Simulation summary

We ran PET-OMAD-S (machine-learned potential) on InSbTe2 (P4/mmm, #123) and found that its unit cell volume (Z = 1) is 118.9 Å³.
When TaReS2Se2 (P3m1, #156) is calculated with r2SCAN+rVV10, the unit cell volume is 120.2 Å³, the number of atoms in the cell is 6 and the volume per atom is 20.03 Å³.
When HfZr2TiS6O2 (C2, #5) is calculated with PBEsol, the unit cell volume is 510.2 Å³ and the number of formula units Z is 2.
We ran PBEsol on YSc2In2N5 (Immm, #71) and found that its unit cell volume is 248.1 Å³ and its number of atoms in the cell is 20.
We ran PBEsol+U on KLaSn2O6 (P4/mmm, #123) and found that its unit cell volume is 133.6 Å³ and its number of atoms in the cell is 10.
When Ca2GaSi2 (C2/m) is calculated with r2SCAN, the unit cell volume (20 atoms) is 448.0 Å³.
When In3GaP4 (R-3m) is calculated with PBEsol, the unit cell volume (hexagonal axes) is 464.2 Å³ and the number of formula units Z is 3.
We ran r2SCAN on CuRu2(P2O7)2 (P-1) and found that its unit cell volume (Z = 1) is 253.7 Å³ and its volume per atom is 12.08 Å³.
When Zr5Ru4Ag (P4/mmm, #123) is calculated with r2SCAN, the unit cell volume is 179.0 Å³ and the number of atoms in the cell is 10.
We ran AM05 on Cs2CdZnF6 (Fm-3m) and found that its unit cell volume is 663.5 Å³ and its number of formula units Z is 4.
We ran r2SCAN on Zr5Ta (P-62m, #189) and found that its unit cell volume is 134.8 Å³ and its number of formula units Z is 1.
When Sn3Ge2Si (I-4m2, #119) is calculated with r2SCAN+D3(BJ), the unit cell volume is 334.3 Å³ and the number of formula units Z is 2.
When Au3InAl (P2_1/m, #11) is calculated with r2SCAN, the unit cell volume is 189.9 Å³ and the number of formula units Z is 2.
When Y2SiGe3 (C2221) is calculated with PBEsol, the unit cell volume is 493.1 Å³ and the number of atoms in the cell is 24.
We ran r2SCAN on MnCoIr2 (P4/mmm) and found that its unit cell volume is 52.36 Å³ and its number of formula units Z is 1.
We ran r2SCAN on Pd2Te3 (R-3m) and found that its unit cell volume (hexagonal axes) is 724.8 Å³ and its number of formula units Z is 6.